DFT results

r²SCAN run on Ru₃VSc₂ (space group Cmmm, orthorhombic) finished: elastic modulus c44 = 69.5 GPa, elastic modulus c55 = 69.9 GPa, elastic modulus c66 = 122 GPa
HSE06 run on tetragonal IrTi, [110] axis strained uniaxially by +1.6% finished: theoretical E_gap = 0.00 eV [measured: unstrained IrTi (phase not stated): band gap = 0 eV (a metal, no gap)]
r²SCAN run on LaRhIn5 (space group P4/mmm) finished: orbital-resolved DOS at E_F for La 5d (eV⁻¹ per La atom) = 0.39, orbital-resolved DOS at E_F for La 4f (eV⁻¹ per La atom) = 0.12, orbital-resolved DOS at E_F for Rh 4d (eV⁻¹ per Rh atom) = 0.35, orbital-resolved DOS at E_F for In 5s (eV⁻¹ per In atom) = 0.054, orbital-resolved DOS at E_F for In 5p (eV⁻¹ per In atom) = 0.22
r2SCAN+rVV10 run on Au₃K₃Sb₂ (space group R3̄m, rhombohedral) finished: electric field gradient V_zz at Sb = 3.63 ×10²¹ V/m², EFG asymmetry (Sb) = 0.00, magnitude of C_Q(Sb) = 47.6 MHz, highest-frequency Sb NQR line = 14.3 MHz
r2SCAN+rVV10 run on AlY₃S₆ (space group Cmc2₁, orthorhombic) finished: BTE-calculated LTC along the a axis at 300 K using r2SCAN = 4.09 W/(m K), r2SCAN lattice thermal conductivity κ_L in the b direction at 300 K from the phonon Boltzmann equation = 2.97 W/(m K), lattice thermal conductivity κ_L in the c direction at 300 K from the phonon BTE with the r2SCAN functional = 4.35 W/(m K), thermal-conductivity-weighted median phonon mean free path at 300 K from r2SCAN BTE calculations = 55.5 nm, average lattice thermal conductivity κ_L at 300 K without isotope scattering (Boltzmann transport equation, r2SCAN) = 3.81 W/(m K), r2SCAN BTE 4ph share of heat-carrying phonon scattering at T = 300 K = 4.1 %
r²SCAN run on InScBi₂O₆ (space group R3, rhombohedral) finished: effective mass of holes in the a–b plane = 3.6 m₀, c-axis hole effective mass = 3.1 m₀
r²SCAN run on CuGe₂P₃ (space group Cc, monoclinic), temperature: 300 finished: κ_L along the highest-κ direction at 300 K (r2SCAN, BTE) = 40.59 W/(m K), average lattice thermal conductivity κ_L at 300 K without isotope scattering (Boltzmann transport equation, r2SCAN) = 41.48 W/(m K), r2SCAN BTE 4ph share of heat-carrying phonon scattering at T = 300 K = 8.8 %, thermal-conductivity-weighted median phonon mean free path at 300 K from r2SCAN BTE calculations = 306.1 nm, BTE-calculated LTC along the a axis at 300 K using r2SCAN = 40.23 W/(m K), r2SCAN lattice thermal conductivity κ_L in the b direction at 300 K from the phonon Boltzmann equation = 37.41 W/(m K) [measured: CuGe2P3 (phase not stated): thermal conductivity = 3.76 W/(m K) (300 K)]
r²SCAN run on Ca₅Ag₃/SiGe (001) contact finished: interfacial energy = -0.93 J/m2
r²SCAN run on Sc4MgRhGa2 (space group R-3m) finished: formation energy per atom = -0.62 eV/atom
r2SCAN+rVV10 with HSE06 band edges run on ordered CdSnAs₀.₅P₁.₅ (space group C2, monoclinic), missing arsenic atom (VAs), growth conditions most conducive to defect formation (remark: further charges may be stable) finished: formation energy with the Fermi level at midgap = 1.37 eV
r²SCAN run on Zr3Cu2Zn9 (space group Immm) finished: resistivity–mean free path product along the worst axis = 29.6 ×10⁻¹⁶ Ω m²
PBEsol run on Hg₂SrAs₂ (space group R3̄m, rhombohedral) finished: theoretical E_gap = 0.00 eV
r²SCAN run on GaMgBO₄(010) surface (space group Imma, orthorhombic) (remark: perhaps lowered by a distortion) finished: γ_surf = 0.42 J/m2
r²SCAN run on AlIn₂Ba (space group Cmcm, orthorhombic) finished: resistivity–mean free path product along the worst axis = 43.2 ×10⁻¹⁶ Ω m²
r2SCAN+rVV10 run on Cu2ZnSiTe2S2 (space group C2), (13-1) surface finished: γ_surf = 0.57 J/m2
HISS run on Mg5S2Se2Te (space group R3m) finished: average volume per atom = 26.0 Å³/atom
r²SCAN run on MnTiLaGe₂ (space group I4̄m2, tetragonal) finished: nearest-neighbour Mn–Ge distance = 2.60 Å, nearest-neighbour Ti–Ge distance = 2.60 Å, nearest-neighbour La–Ge distance = 3.25 Å
r2SCAN+rVV10 run on Hg3ZnTe4 (space group I-42m) finished: bulk elastic modulus = 45 GPa
r²SCAN run on PdSrGe (space group I4₁md, tetragonal) finished: ħω_p (intraband, unscreened) = 2.81 eV, lowest bare plasma energy over all polarisations = 2.75 eV, lowest-energy plasmon = 12.48 eV, LSPR quality factor −ε′/ε″ (λ = 633 nm) = 0.29, solar energy absorption of an opaque layer = 45 %
r²SCAN run on AlLa₂Si (space group Amm2, orthorhombic) finished: plasma energy ħω_p = 2.33 eV, v_F,rms = 3.64 ×10⁵ m/s, resistivity–mean free path product (ρλ) = 35.8 ×10⁻¹⁶ Ω m², plasma frequency along the direction where it is lowest = 1.70 eV, maximum plasma frequency = 3.13 eV, product of resistivity and electron mean free path along the most favourable axis = 22.2 ×10⁻¹⁶ Ω m²
r²SCAN run on Na3NpV2S6 (space group C2/m) finished: magnitude of m_s(Np) with SOC = 2.95 μ_B, magnitude of m_s(V) with SOC = 2.04 μ_B, total spin moment (SOC included) = 7.87 μB per formula unit
r²SCAN run on NiCo₈ (space group I4/mmm, tetragonal) finished: site-projected magnetic moment of Ni = 0.77 μ_B
HSE06 run on ordered Hf₀.₂₅Zr₀.₇₅O₂ (space group P1, triclinic), niobium-for-zirconium substitution (NbZr), position 1a, x/a = 0.53, y/b = 1.0, z/c = 0.5 finished: luminescence band width at 300 K for capture of a hole by the defect with charge 0 = 0.68 eV
HSE06 run on 6H-A phase of NiBa₃Sb₂O₉ finished: max. abs. magnetic moment per Ni atom (within atomic spheres) = 1.75 μ_B